DFT results

PBEsol run on Hf₂MnO₃ (space group P6̄2c) finished: unit cell volume = 141.1 Å³, number of formula units Z = 2
vdW-DF run on NaBiNH (space group R3m) finished: unit cell volume (hexagonal axes) = 206.0 Å³, number of formula units Z = 3
r²SCAN+rVV10 run on ordered Mg₀.₁₂₅Zn₀.₈₇₅Te (space group F4̄3m) finished: unit cell volume (64 atoms) = 1841 Å³
PET-OMAD-S (machine-learned potential) run on Se₂TlY (space group I4/mcm) finished: unit cell volume = 441.0 Å³, number of formula units Z = 4
PW91 run on HfSe₄Zr (space group P4̄m2) finished: unit cell volume = 144.6 Å³, number of formula units Z = 1
r²SCAN run on ordered In₀.₇₅Al₀.₂₅Sb (space group Pmm2) finished: unit cell volume (8 atoms) = 269.1 Å³
LDA run on Fe₂PtW (space group I4̄m2) finished: unit cell volume = 100.1 Å³, number of formula units Z = 2
r²SCAN+rVV10 run on Cu₂SSe₂Si (space group Imm2) finished: unit cell volume = 231.0 Å³, number of formula units Z = 2, volume per atom = 19.25 Å³
HSE06 run on GeHf₃Si₂Zr₃ (space group P6̄2m) finished: unit cell volume = 175.8 Å³, number of atoms in the cell = 9, volume per atom = 19.53 Å³
r²SCAN+rVV10 run on LiNbO3-type zinc metastannate finished: unit cell volume (hexagonal axes, 30 atoms) = 334.5 Å³
r²SCAN run on CoNi₃O₆ (space group Ia3̄) finished: unit cell volume = 728.8 Å³, number of formula units Z = 8
PBEsol run on AsB₃P₂ (space group I4̄m2) finished: unit cell volume (Z = 2) = 146.6 Å³
PBE run on Co₆NiSi₄Sm₂ (space group R3̄m) finished: unit cell volume (hexagonal axes) = 629.5 Å³, number of formula units Z = 3, volume per atom = 16.14 Å³
r²SCAN run on InLi₂Ni (space group F4̄3m) finished: unit cell volume = 234.3 Å³, number of formula units Z = 4, volume per atom = 14.64 Å³
r²SCAN+rVV10 run on Br₆LiTlZn₂ (space group C2/c) finished: unit cell volume (40 atoms) = 1220 Å³
r²SCAN run on 2H-calcium digermanide finished: unit cell volume (Z = 2) = 140.7 Å³